At the GGA-PBE level, Al1 Ga2 P3 in I-4m2 shows a unit cell volume of 251.4 Å³ and a number of atoms in the cell of 12.
At the EAM (force field) level, Fe2Pt2PdNi3 in Pmm2 shows a volume of the unit cell (Z = 1) of 98.73 Å³.
According to rVV10, S1 Se1 Te2 Zr2 in R3m has a volume of the unit cell (hexagonal axes) of 502.5 Å³ and a number of formula units Z of 3.
According to GGA-PBE, Fe1 O4 Y1 in I41/amd has a volume of the conventional unit cell (Z = 4) of 322.8 Å³.
According to r2SCAN+rVV10, Cl6 Cs1 Rb1 Tc2 in Fm-3m has a volume of the conventional unit cell of 1116 Å³ and a number of formula units Z of 4.
According to GGA-PBEsol, TaGa2Si in Cmmm has a volume of the conventional unit cell (8 atoms) of 122.4 Å³.
According to GFN1-xTB (tight binding), Ge11 Sn3 in Cm has a unit-cell volume (28 atoms) of 722.7 Å³.
According to r²SCAN, Ge3 Ni1 in P-1 has a unit-cell volume of 1442 Å³ and a number of atoms in the cell of 80.
At the r2SCAN+rVV10 level, K3 Pu3 Sb1 Se8 in R-3m shows a unit-cell volume (hexagonal axes, 45 atoms) of 1402 Å³ and a volume per atom of 31.15 Å³.
According to LDA, Au1 Cs1 in Fm-3m has a cell volume V of 329.4 Å³ and a number of formula units Z of 4.
At the r²SCAN level, As1 In1 Na2 Te4 in P2/m shows a conventional cell volume (8 atoms) of 236.0 Å³ and a volume per atom of 29.50 Å³.
At the r²SCAN level, Ag2 Ge2 Sr1 in I4/mmm shows a volume of the unit cell of 215.0 Å³ and a number of atoms in the cell of 10.
At the GGA-PBEsol level, As1 K1 Mn1 in P4/nmm shows a unit cell volume of 139.9 Å³ and a number of formula units Z of 2.
According to HSE06, Co1 Nb2 in I4/mmm has a unit-cell volume of 95.81 Å³ and a number of atoms in the cell of 6.
At the SevenNet-0 (machine-learned potential) level, Ir4Cu3 in R3 shows a volume of the conventional unit cell (hexagonal axes) of 284.7 Å³ and a number of formula units Z of 3.
According to PET-OMat-S (machine-learned potential), Al5 Ir1 Ti2 in C2/m has a unit cell volume of 250.1 Å³ and a number of formula units Z of 2.
At the PBE+D3(BJ) level, ordered In0.375Ga0.625Te0.375Se0.625 in P3m1 shows a unit cell volume of 451.4 Å³ and a number of atoms in the cell of 16.
According to HSE06, Cl1 K1 O1 Rb2 in Cmcm has a unit cell volume (Z = 4) of 592.0 Å³.
According to MACE-MPA-0 (machine-learned potential), In1 O2 Sb1 in R-3m has a unit cell volume (hexagonal axes) of 197.9 Å³ and a number of formula units Z of 3.
According to r²SCAN, B4 Co1 Ta1 in P6/mmm has a volume of the unit cell of 48.54 Å³ and a number of formula units Z of 1.
At the r2SCAN+U level, Br6 Ga1 K1 U1 in P-31c shows a unit cell volume (Z = 2) of 697.3 Å³ and a volume per atom of 38.74 Å³.
According to GFN1-xTB (tight binding), GaN in P63/mmc has a unit cell volume (Z = 2) of 45.18 Å³ and a volume per atom of 11.30 Å³.
At the r²SCAN level, Ir1 Zr1 in Cmcm shows a volume of the unit cell (Z = 4) of 145.5 Å³ and a volume per atom of 18.19 Å³.
According to MS0, Cu1 Ge1 Sr1 in I41md has a conventional cell volume of 273.7 Å³ and a number of atoms in the cell of 12.
According to r²SCAN, Cu2 K1 Na1 Se1 Te1 in C2/m has a volume of the conventional unit cell of 576.8 Å³ and a number of formula units Z of 4.
At the r²SCAN level, Ge1 Hf1 O8 Pb2 in Immm shows a unit cell volume of 299.5 Å³ and a number of atoms in the cell of 24.
According to HSE06, C4 Ge2 Si1 Sn1 in Aem2 has a unit cell volume of 394.5 Å³, a number of formula units Z of 4 and a volume per atom of 12.33 Å³.
According to r²SCAN, Ag6 Au5 Ga1 in Immm has a cell volume (Z = 2) of 414.2 Å³.
At the revPBE level, F1 Hg1 in I4/mmm shows a unit cell volume of 192.3 Å³ and a number of atoms in the cell of 8.
At the r²SCAN level, KNa2Ag3P2 in R-3m shows a unit cell volume (hexagonal axes, Z = 3) of 555.1 Å³.
At the GGA-PBEsol level, AlBiO4 in Cmcm shows a conventional cell volume of 287.3 Å³ and a number of formula units Z of 4.
At the optB86b-vdW level, CdTaN2 in I41/amd shows a unit cell volume (Z = 4) of 191.7 Å³.